Calculated properties

According to HSE06 hybrid DFT, an interstitial nitrogen atom next to an interstitial oxygen atom in diamond cubic Si has a net spin moment (charge +1) of 0 μB and a net spin moment (charge -1) of 0 μB.
At the r2SCAN meta-GGA level, ScNbZn6 (space group P4/mmm) shows a shear modulus of 56.5 GPa, a Young's modulus of 144 GPa, a Poisson ratio of 0.27, a density of 7.07 g/cm³, a hydrostatic bulk modulus of 106 GPa and a universal anisotropy index of 1.1.
At the PBEsol+DMFT level, CoRh2Ir (space group I-4m2, no. 119) shows a largest lasting moment of a d shell in the paramagnet of 0.861 μB, a largest instantaneous moment of a d shell of 1.700 μB and a mass enhancement of the quasiparticles of 1.682.
According to r2SCAN+U, Bi3Mn2Sb3O14 (space group R-3m, no. 166) has a shear modulus of 80.7 GPa, a Young's modulus of 208 GPa, a Poisson ratio of 0.29, a density of 7.68 g/cm³, a hydrostatic bulk modulus of 167 GPa and a universal anisotropy index of 0.06.
According to GGA-PBEsol, SnSi6C7 (space group R3m, no. 160) has a mean electron effective mass of 0.42 electron masses.
According to r2SCAN meta-GGA, SrNi2Si (space group Pmmn, no. 59) has a plasma energy of 4.1 eV, a root mean square Fermi speed of 0.59 ×10⁶ m/s, a coupling weighted logarithmic mean phonon energy of 19 meV, a coupling weighted root mean square phonon energy of 24 meV, a lambda times mean square phonon energy of 95 meV² and a phonon energy below which half of lambda lies of 20 meV.
At the EAM (force field) level, Co2PdPt2 (space group C2/m, no. 12) shows a volume of 13.3 Å³ per atom.
According to HSE06 hybrid DFT, YAgS2 (space group P3m1) has an electronic permittivity of 5.76, a refractive index of 2.40, a birefringence of 0.015, a reflectance below the gap of 0.170 and an electronic polarisability of 13.7 Å³ per formula unit.
According to r2SCAN meta-GGA, gamma-CuMoO4 (space group P-1, no. 2) (for T = 600 K) has a cubic forces at classical thermal displacements percent of harmonic of 22, a four phonon percent of heat carrying phonons scattering of 27 and a tunnelling percent of conductivity of 44.
In experiments on unstrained Cr3Rh (A15, Pm-3n), the band gap is 0 eV (a metal, no gap). At the HSE06 hybrid DFT level, A15 Cr3Rh ([110], [001] shear strain component = +4.5%) shows a theoretical band gap of 0.00 eV.
At the PET-OMat-S (machine-learned potential) level, BeAg2TiSe4 (space group I-4, no. 82) shows a formation energy of -0.59 eV per atom.
At the r2SCAN meta-GGA level, Y3Pt5Cu2 (space group P4/mbm) shows a mean Bader basin volume (Y) of 14.1 Å³, a mean Bader basin volume (Pt) of 22.7 Å³ and a mean Bader basin volume (Cu) of 11.6 Å³.